Computed values

Task: estimate the derived from HSE06, and from the study of self-trapping (r²SCAN+rVV10, with the carrier's self-interaction removed), with any spin-orbit correction result for Na10H(CH3)(CN2)4 [P-1].
Answer: computed bandgap with any SOC correction, minus the depth of the hole polaron level 2.14 eV

Task: estimate the derived from HSE06, and from the study of self-trapping (r²SCAN+rVV10, with the carrier's self-interaction removed), with any spin-orbit correction result for K5(CN2)2(NH2) [Pccn].
Answer: computed bandgap with any SOC correction, minus the depth of the hole polaron level 2.79 eV